First-principles data

Within r2SCAN+rVV10, cesium tetrabromoaluminate [Pnma] is found to have a band gap pressure coefficient of 94.9 meV/GPa, a theoretical dE_g/d ln V of -1.17 eV, a theoretical derivative of the smallest direct gap with respect to ln V of -1.17 eV and a modulus of hydrostatic compression of 12.3 GPa.

Ga2Au3Mg2 [C2/m] was studied in r2SCAN, where its interband imaginary permittivity ε″ at 0.5 eV equals 48, its interband imaginary permittivity ε″ at 0.75 eV equals 52, its interband imaginary permittivity ε″ at 1 eV equals 49, its interband imaginary permittivity ε″ at 1.25 eV equals 28, its interband imaginary permittivity ε″ at 1.5 eV equals 19 and its interband imaginary permittivity ε″ at 2 eV equals 20.

Within r2SCAN+rVV10, Fm-3m HfO2(111) on P-3m1 Li2CeP2(0001) is found to have a work of separation per unit area of 0.58 J m-2, a shortest interatomic distance across the interface of 1.89 Å and an interface dipole potential of 0.37 eV.

Na2RhO2F [P-3m1] was studied in HSE06, where its theoretical smallest direct gap equals 3.49 eV and its theoretical band gap with SOC equals 3.34 eV.

Within r2SCAN, Pt4Y3Si4 [Immm] is found to have a λ_dip (reflectance) of 440 nm and a reflectivity at the dip wavelength of 28 %.

Within PBEsol, AlAuSe2 [P2/c] is found to have a bulk modulus B0 of 64 GPa.

Within DD-r2SCANH with spin-orbit coupling, Bi2GeO5 [Cmc21] is found to have a smallest vertical gap relative to the band gap Eg, both from DD-r2SCANH of 0.24 eV.

DyAg(C2O4)(SO4)·H2O [C2/m] was studied in r2SCAN+rVV10 (remark: 4f levels left out), where its distance to the convex hull equals 53 meV atom⁻¹ and its volumetric mass density equals 4.21 g/cm^3.

Zr vacancy in ZrO2 [Pca21] was studied in r2SCAN with HSE06 band edges (remark: further charges may be stable), where its (−4/−2) thermodynamic transition level above the valence band edge equals 1.82 eV and its (−4/−2) thermodynamic transition level below the conduction band edge equals 3.67 eV.

Within r2SCAN, WV8Hf3 [P3m1] is found to have a volume-normalized absorption cross section of a small nanosphere in water (400–700 nm) of 9.9 μm²/μm³ and a volume-normalized absorption cross section of a small nanosphere in water (700–1350 nm) of 3.6 μm²/μm³.

Within r2SCAN, InBiBa4O8 [Cmmm] is found to have an electron effective mass along [010] of 0.54 m_e, an effective electron mass in the a direction of 0.64 m_e and an electron effective mass me* along the c direction of 0.69 m_e.

Within RPBE, C16 copper dialuminide is found to have a single-crystal elastic constant C33 of 166 GPa, a single-crystal elastic constant C44 of 25.0 GPa and a single-crystal elastic constant C66 of 39.4 GPa.

Mg2In2Te5 [P-3m1] was studied in HSE06, where its theoretical smallest direct gap equals 1.16 eV and its theoretical band gap with SOC equals 0.88 eV.

Within r2SCAN+rVV10, Ge2AsSe2 [R-3m] is found to have an atomic volume of 23.3 Å^3/atom.

A Ge_La-H_i pair in A-lanthana was studied in HSE06 (remark: the host may rearrange around Ge_La–H_i(0)), where its binding energy of the complex (energy cost of separating the pair) for (Ge_La-H_i)⁰ from Ge_La⁺¹ + H_i⁻¹ equals 0.96 eV.

Within r2SCAN+rVV10, BiRb2Cs [Fm-3m] is found to have a distance to the convex hull of 0.0 meV atom⁻¹, a cohesive energy (E_coh) of 1.77 eV atom⁻¹, a volumetric mass density of 4.75 g/cm^3 and an E_form (SOC) of -0.514 eV atom⁻¹.

Sc2BiTe [Pbcm] was studied in r2SCAN+rVV10, where its particle elongation (Gibbs–Wulff construction) equals 1.08, its equilibrium morphology flatness equals 1.03, its average surface energy of the equilibrium crystal shape equals 0.953 J m-2, its formation energy E_f of 5 nm NPs equals -0.931 eV atom⁻¹ and its sphericity of the equilibrium crystal shape equals 0.95.

Within mBEEF, AgCd5 [P-6m2] (remark: doubtful) is found to have a N(E) within ~0.2 eV of EF of 0.190 states/eV per atom.

ZrY [Cmcm] was studied in r2SCAN (remark: metallic, and in good metals electrons carry most of the heat), where its bulk modulus divided by modulus of rigidity equals 1.65, its speed of sound (longitudinal) equals 4.45 km/s, its transverse sound velocity equals 2.58 km/s, its mean sound speed equals 2.86 km/s, its characteristic Debye temperature Θ equals 281 K and its minimum lattice thermal conductivity κ_min equals 0.58 W/m-K.

ordered In0.625Ga0.375As [R3m] was studied in PBEsol, where its min. optical phonon freq. at Γ (imag. as negative) equals 23.45 1/cm, its lattice thermal conductivity at 300 K, averaged over x, y and z equals 12.04 W/m-K, its lattice thermal conductivity κ⊥ (normal to c) at 300 K equals 12.91 W/m-K, its κL along the c axis at 300 K equals 10.30 W/m-K and its direction-averaged lattice contribution to the thermal conductivity at 300 K with every element isotopically pure equals 12.10 W/m-K.

Pt8Co [I4/mmm] was studied in r2SCAN, where its volume scaling exponent of the magnetic moment equals 0.85 and its modulus of hydrostatic compression equals 259 GPa.

Within r2SCAN, Pd2Rh3Nb3 [Immm] is found to have a main component Vzz of the EFG tensor at Pd of 1.71 ×10²¹ V/m², a ηQ(Pd) of 0.98, a modulus of the palladium nuclear quadrupole coupling e²Qq/h of 27.3 MHz and a highest Pd NQR frequency of 7.24 MHz.

Within HSE06, ordered Si0.5Sn0.5 [P63mc] (biaxial ε∥ = -1%, (0001) plane) is found to have a unit-cell edge length a of 4.203 Å, a c-axis lattice parameter of 20.91 Å, a volumetric mass density of 4.572 g/cm^3, a ⟨dNN⟩ of 2.583 Å, a shortest Sn nearest-neighbour distance of 2.583 Å and a d_max from Sn to its first coordination shell of 2.610 Å.

Within r2SCAN, Co8VZr3 [R3m] is found to have a theoretical energy gap of 0.00 eV.

Within PBEsol, Sn2CdMgAs4 [I-4] is found to have a single-crystal elastic constant C44 of 30.66 GPa, a polycrystalline Poisson's ratio ν (Hill average) of 0.314, a longitudinal sound speed in the polycrystalline material of 4.040 km/s, a transverse acoustic velocity vT in polycrystalline form of 2.104 km/s and an elastic Debye temperature θD of 231.6 K.

Pt9RhLa2 [Cmmm] was studied in r2SCAN, where its atomic volume equals 18.5 Å^3/atom.

AlInZnSe4 [I-4] was studied in r2SCAN+rVV10 shifted to the HSE06 gap, where its theoretical absorption onset relative to the band gap equals 0.03 eV, its photon energy hν at the 10 per micron onset of direct absorption equals 3.33 eV, its α_direct at λ = 589 nm equals 0.00 per μm and its ideal PCE at 0.5 μm absorber thickness (direct transitions only) equals 10.7 %.

Within r2SCAN, Al2CaSi2 [P63/mmc] (remark: metallic, and in good metals electrons carry most of the heat) is found to have a Wiedemann–Franz estimate of the electron thermal conductivity in PBEsol at 300 K of 30 W/m-K, a bulk modulus divided by modulus of rigidity of 1.81, a speed of sound (longitudinal) of 6.93 km/s, a transverse sound velocity of 3.91 km/s, a mean sound speed of 4.35 km/s, a characteristic Debye temperature Θ of 468 K and a minimum lattice thermal conductivity κ_min of 1.1 W/m-K. In the lab, Al2CaSi2 (Al2CaSi2 type, P-3m1) shows a Debye temperature of 390 K (calorimetric, relaxation calorimetry).

Within r2SCAN with spin–orbit coupling, holes in SnICl [Pnma] is found to have a thermopower S with 1e+18 carriers/cm³ at 900 K of 779 uV/K, a thermopower S with 1e+19 carriers/cm³ at 900 K of 581 uV/K, a thermopower S with 1e+20 carriers/cm³ at 900 K of 382 uV/K and a thermopower S with 1e+21 carriers/cm³ at 900 K of 184 uV/K.

MgMnTiS4 [Imma] was studied in r2SCAN, where its main component Vzz of the EFG tensor at Mg equals 0.33 ×10²¹ V/m², its ηQ(Mg) equals 0.84, its modulus of the magnesium nuclear quadrupole coupling e²Qq/h equals 1.58 MHz, its highest Mg NQR frequency equals 0.430 MHz, its main component Vzz of the EFG tensor at Mn equals 2.54 ×10²¹ V/m² and its ηQ(Mn) equals 0.29.

Within r2SCAN, TaZr5N6 [C2/m] is found to have a main component Vzz of the EFG tensor at Ta of 1.21 ×10²¹ V/m², a ηQ(Ta) of 0.20, a modulus of the tantalum nuclear quadrupole coupling e²Qq/h of 93.0 MHz and a highest Ta NQR frequency of 19.8 MHz.

AgIrK2H6 [P-3m1] was studied in r2SCAN, where its electron occupation of the 1s subshell per hydrogen atom equals 1.3 and its occupied H 1s band centre relative to the VBM equals -2.75 eV.